We ran PBEsol on PrNiGe2 [Cmcm] (remark: other calculations of this phase find no net moment) and found that its total magnetic moment is 2.08 μB per formula unit.

We ran r²SCAN on YCo3P2 [P6/mmm] and found that its magnetic moment is 0.00 μB per formula unit.